Calculated properties

1. orthorhombic GeAsSe (space group Pnna, orthorhombic): a photovoltaic cell's simulation (drift-diffusion, with HSE06's gap and AMSET on r2SCAN's bands) photovoltaic efficiency η in sunlight 8.9 %, FF under sunlight 85 %, short-circuit current per unit incident power under solar illumination 73 mA/W, open-circuit voltage under solar illumination 1.43 V
2. monoclinic Rb7K2Pt2C4I5 (space group C2/m, monoclinic), light: sun, lifetime: 1, gap: HSE06, bands: semilocal, hole mobility: 1: a photovoltaic cell's simulation (drift-diffusion from r2SCAN+rVV10 and HSE06, with an input set by hand) (remark: with an input set by hand) photovoltaic efficiency η in sunlight 16.6 %, open-circuit voltage under solar illumination 0.83 V, short-circuit current per unit incident power under solar illumination 261 mA/W, FF under sunlight 76 %